Calculated properties

Task: estimate the r2SCAN shifted to the HSE06 gap result for Tl2Sr3O6 in Pbam, orthorhombic.
Answer: calculated absorption threshold measured from the band-gap energy 0.55 eV, direct absorption onset at α = 10 μm⁻¹ 2.99 eV, α_direct at λ = 589 nm 0.13 per μm and ideal PCE at 0.5 μm absorber thickness (direct transitions only) 12.9 %

Task: estimate the r2SCAN shifted to the HSE06 gap result for K3Sc3ZrS8 in R-3m, rhombohedral.
Answer: calculated absorption threshold measured from the band-gap energy 0.25 eV, direct absorption onset at α = 10 μm⁻¹ 3.34 eV, α_direct at λ = 589 nm 0.00 per μm and ideal PCE at 0.5 μm absorber thickness (direct transitions only) 8.2 %

Q: What does r2SCAN+rVV10 shifted to the HSE06 gap give for Cs3LiPu2Se6 in C2/m, monoclinic?
A: The calculated absorption threshold measured from the band-gap energy is 0.18 eV, the direct absorption onset at α = 10 μm⁻¹ is 1.43 eV, the α_direct at λ = 589 nm is 22 per μm and the ideal PCE at 0.5 μm absorber thickness (direct transitions only) is 28.5 %.

Q: What does r2SCAN shifted to the HSE06 gap give for CeB12H12 in P31c, trigonal?
A: The calculated absorption threshold measured from the band-gap energy is 0.02 eV, the direct absorption onset at α = 10 μm⁻¹ is 1.15 eV, the α_direct at λ = 589 nm is 6.1 per μm and the ideal PCE at 0.5 μm absorber thickness (direct transitions only) is 31.9 %.

Q: What does r2SCAN shifted to the HSE06 gap give for SrRuO3 (SRO) in Cm, monoclinic?
A: The calculated absorption threshold measured from the band-gap energy is 0.11 eV, the direct absorption onset at α = 10 μm⁻¹ is 1.29 eV, the α_direct at λ = 589 nm is 43 per μm and the ideal PCE at 0.5 μm absorber thickness (direct transitions only) is 29.2 %.

Task: estimate the r2SCAN+rVV10 shifted to the HSE06 gap result for AsTeCl in P3m1, trigonal.
Answer: calculated absorption threshold measured from the band-gap energy 0.22 eV, direct absorption onset at α = 10 μm⁻¹ 2.21 eV, α_direct at λ = 589 nm 3.3 per μm and ideal PCE at 0.5 μm absorber thickness (direct transitions only) 23.4 %

Q: What does r2SCAN+rVV10 shifted to the HSE06 gap give for α-triniobium octabromide?
A: The calculated absorption threshold measured from the band-gap energy is 0.10 eV, the direct absorption onset at α = 10 μm⁻¹ is 1.50 eV, the α_direct at λ = 589 nm is 5.0 per μm and the ideal PCE at 0.5 μm absorber thickness (direct transitions only) is 25.6 %.

Task: estimate the r2SCAN+rVV10 shifted to the HSE06 gap result for GeSeF in C2/m, monoclinic.
Answer: calculated absorption threshold measured from the band-gap energy 0.55 eV, α_direct at λ = 589 nm 0.00 per μm and ideal PCE at 0.5 μm absorber thickness (direct transitions only) 3.7 %